First-principles data

Calculations on ZrNb₂WSe₈ [Pmm2] with r2SCAN+rVV10 yield a unit cell volume of 272.1 Å³, a number of formula units Z of 1 and a volume per atom of 22.68 Å³.
With r²SCAN, we obtain for SrPd₂Hg [R3̄m] a unit cell volume (hexagonal axes) of 764.3 Å³ and a number of atoms in the cell of 36.
Calculations on AlMoN₂ [P3̄m1] with PET-OMat-S (machine-learned potential) yield a unit cell volume (4 atoms) of 37.24 Å³.
Calculations on Pd₄Au₄Ge [I4/mmm] with GAM yield a unit cell volume (Z = 2) of 309.7 Å³.